Simulation summary

Calculations on ordered Sn<sub>0.5</sub>Si<sub>0.5</sub>HfO<sub>4</sub> (space group Cmmm) with GGA-PBEsol yield a calculated E<sub>gap</sub> of 1.86 eV.